Calculated properties

## hexagonal lanthanum palladium silicide (LaPdSi) in P-6m2
HISS+SOC results
unit cell volume: 67.30 Å³
number of formula units Z: 1

## monoclinic indium gallium nitride (InGa5N6) in Cm
PET-OMAD-S (machine-learned potential) results
unit cell volume: 288.7 Å³
number of formula units Z: 2
volume per atom: 12.03 Å³